With r2SCAN+rVV10, we obtain for Ca4 Pd3 Sb8 in P-4m2 a plasma frequency of 4.59 eV, a rms Fermi velocity of 6.52 ×10⁵ m/s, a resistivity times mean free path of 17.1 ×10⁻¹⁶ Ω m², a lowest plasma frequency of 1.60 eV, a highest plasma frequency of 5.51 eV and a resistivity times mean free path along best axis of 12.2 ×10⁻¹⁶ Ω m².